DFT results

Task: estimate the RPA+ on HSE06's orbitals result for V_O-mediated N_O diffusion in garnet Y₃Al₅O₁₂ (charge state +1) (remark: this method missed its lab check).
Answer: energy barrier for migration in three dimensions 1.55 eV

Q: What does r²SCAN give for a (010) slab of orthorhombic RhPS [Pca2₁, No. 29] (top layer S, then Rh, from the bulk band edges)?
A: The VBM depth below vacuum is 5.81 eV.

Q: What does DFT-LDA give for NiAs-type aluminium arsenide?
A: The DOS near EF (about ±0.4 eV) is 0.238 states/eV per atom.

Task: estimate the r²SCAN result for SrYIrO6 [P-31c].
Answer: magnetic polarization J 0.17 T and spin polarization at EF 100 %

Q: What does GGA-PBEsol give for orthorhombic Rh₃Pd₃Zn₃In₂Ga [Cmm2, No. 35]?
A: The E_f is -0.51 eV per atom.

Q: What does r²SCAN give for triclinic Ba₆Co₂₅S₂₇ [P1̄, No. 2]?
A: The hole effective mass at 19° from [011̄] is 1.8 m_0, the hole effective mass at 18° from [11̄0] is 3.5 m_0 and the hole effective mass at 16° from [111] is 5.9 m_0.

Q: What does r²SCAN give for monoclinic Na₃B₃O₄(OH)₄ [Cc, No. 9] (remark: signs depend on the cell's orientation)?
A: The e11 coefficient is -0.45 C m⁻², the e12 coefficient is -0.16 C m⁻², the e13 coefficient is -0.44 C m⁻², the e15 coefficient is -0.07 C m⁻², the e24 coefficient is 0.01 C m⁻² and the e26 coefficient is -0.18 C m⁻².

Q: What does r2SCAN+rVV10 give for AgSb2Te3 [Immm]?
A: The calculated band gap with SOC is 0.00 eV.

Task: estimate the r²SCAN result for Ca11Pd4Ag9 [Cmmm].
Answer: resistivity × MFP, worst axis 26.3 ×10⁻¹⁶ Ω m²

Q: What does HSE give for hexagonal ScAuO₂ [P6₃/mmc, No. 194]?
A: The calculated band-gap energy is 3.03 eV.

Task: estimate the r²SCAN result for tetragonal YRuBN [P4/nmm, No. 129].
Answer: EFG tensor eigenvalue Vzz for B -1.12 ×10²¹ V/m², EFG asymmetry parameter η at the B site 0.00, unsigned quadrupole coupling constant (QCC) of B 1.10 MHz, max. NQR freq. (B) 0.549 MHz, EFG tensor eigenvalue Vzz for N -0.67 ×10²¹ V/m² and EFG asymmetry parameter η at the N site 0.00

Q: What does the study of a defect in HSE06 (with r2SCAN's lattice and size correction) give for the point defect Sn_Ga in orthorhombic monocalcium gallate [Pna2₁, No. 33]?
A: The HSE06 acceptor ionisation energy of the defect, measured from the top of the valence band is 4.10 eV, the ionisation energy of the defect's deepest level with respect to the nearer band edge (HSE06) is 0.84 eV and the Sn donor level below the conduction band minimum (HSE06) is 0.84 eV.

Task: estimate the r2SCAN+U result for FeMoF6 [C2/m].
Answer: crystallographic density Dx 3.49 g cm⁻³ and ΔE vs. competing phases 35 meV per atom

Task: estimate the r²SCAN result for triclinic GaAlSTeSe [P1, No. 1] ((100) biaxial strain, ε = -1.5%).
Answer: lattice parameter a 6.910 Å, b lattice parameter 7.904 Å, cell length c 10.35 Å, crystallographic density Dx 4.258 g cm⁻³, ⟨dNN⟩ 2.332 Å and distance from gallium to the closest atom in its first coordination shell 2.204 Å

Q: What does GGA-PBEsol give for the (0001) surface of Ta2C [P-3m1]?
A: The surface energy γ is 2.78 J m⁻².

Task: estimate the r2SCAN+rVV10 result for Ti₃SiC₂(0001) deposited on Y₅Si₃(0001).
Answer: ideal work of separation (W_sep) 3.33 J m⁻², shortest film–substrate distance 2.50 Å and ΔΦ (Ti₃SiC₂ relative to Y₅Si₃) 2.47 eV

Task: estimate the r²SCAN result for Ba5Ag5Zn2 [C2/m].
Answer: mean Ba Bader volume 31.4 Å3, mean Ag Bader volume 36.8 Å3 and mean Zn Bader volume 25.1 Å3

Q: What does HSE06 + SOC give for p-type carriers in tetragonal Sr₄SnTe₅ [I4/mmm, No. 139]?
A: The 600 K Seebeck coefficient when doped to 1e+18 carriers per cubic centimeter is 464 uV/K, the 600 K Seebeck coefficient when doped to 1e+19 carriers per cubic centimeter is 267 uV/K, the 600 K Seebeck coefficient when doped to 1e+20 carriers per cubic centimeter is 99 uV/K and the 600 K Seebeck coefficient when doped to 1e+21 carriers per cubic centimeter is 55 uV/K.

Q: What does r²SCAN give for tetragonal LaZrSn [I4/mmm, No. 139]?
A: The lanthanum 5d occupation number per atom is 2.1, the occupied La 5d band centre relative to EF is -1.46 eV, the lanthanum 4f occupation number per atom is 0.1, the occupied La 4f band centre relative to EF is -1.16 eV, the zirconium 4d occupation number per atom is 2.9 and the occupied Zr 4d band centre relative to EF is -1.46 eV.

Task: estimate the r²SCAN result for tetragonal In₂SnS [I4̄2d, No. 122] (uniaxial strain ∥ [110]: +1.5%).
Answer: atomic volume 31.3 Å³/atom

Task: estimate the r2SCAN+rVV10 result for the (001) surface of RbTiSe2 [C2/c] (5.5 Å film).
Answer: VBM depth below vacuum 4.49 eV

Q: What does r²SCAN give for orthorhombic V₂CuZn [Pmma, No. 51]?
A: The E_f is -0.05 eV per atom.

Q: What does r²SCAN give for the point defect Oᵢ in trigonal Sc₂Zr₃N₄ [P3̄m1, No. 164]?
A: The net cell magnetic moment change ΔM for one added O atom is -3.7 Bohr magnetons.

Q: What does r²SCAN give for orthorhombic SrPdPtP [Imm2, No. 44]?
A: The dip position in the reflection spectrum is 570 nm and the reflectance at the dip minimum is 40 %.

Task: estimate the r²SCAN result for triclinic Fr₂In₂(Te₄O₁₀)(TeO₃)₂ [P1̄, No. 2].
Answer: EFG tensor eigenvalue Vzz for Fr -11.2 ×10²¹ V/m² and EFG asymmetry parameter η at the Fr site 0.89

Task: estimate the HSE12s result for tetragonal Ag₂Zn [I4/mmm, No. 139] ((100) biaxial strain, ε = -1.2%).
Answer: lowest zone-centre optic mode frequency (negative when imaginary) 89.25 cm-1

Task: estimate the r²SCAN result for the point defect Oᵢ in a-In₂O₃ (site average) (remark: the same calculation in HSE06 failed its lab check; a learned potential made the glass).
Answer: (+/0) charge transition level above the VBM 0.12 eV, (0/-) charge transition level above the VBM 1.55 eV, (-/2-) charge transition level above the VBM 0.80 eV and (0/2-) charge transition level above the VBM 1.17 eV

Q: What does MACE-MPA-0 (machine-learned potential) give for Na2CdPbO4 [P2/m]?
A: The modulus of rigidity (Hill average) is 37.28 GPa, the isotropic Young's modulus in the Voigt–Reuss–Hill (VRH) scheme is 95.54 GPa, the Poisson's ratio (Voigt–Reuss–Hill average) is 0.281, the longitudinal sound velocity vl (polycrystalline) is 4.348 km/s, the transverse elastic wave velocity in the polycrystal is 2.398 km/s and the θD^el is 332.1 K.

Q: What does HSE give for the (Y_Ca + Y_Ca) complex in fluorite calcium difluoride (remark: the host may rearrange around Y_Ca–Y_Ca(0); the host may rearrange around Y_Ca(-1))?
A: The association energy for Y_Ca⁻ + Y_Ca⁺ -> (Y_Ca-Y_Ca)⁰ (energy cost of separating the pair) is 0.95 eV.

Q: What does rVV10 give for monoclinic GaTe [C2/m] (+3% uniaxial strain along [010])?
A: The E(ε) − E(0) is 4.344 meV per atom and the uniaxial stress (+ tensile, − compressive) is 1.444 GPa.

Q: What does r2SCAN+rVV10 shifted to the HSE06 gap give for monoclinic zinc aluminum selenide [Pm, No. 6]?
A: The calculated offset of the absorption onset above the band gap is 1.07 eV, the E_onset (direct absorption, α = 10/μm) is 4.09 eV, the direct contribution to the absorption coefficient at 589 nm is 0.00 per μm and the photovoltaic efficiency limit of a 0.5 μm film from direct optical transitions is 4.9 %.

Q: What does r²SCAN give for orthorhombic CeRuH₅ [Immm, No. 71]?
A: The E_f is -0.44 eV per atom.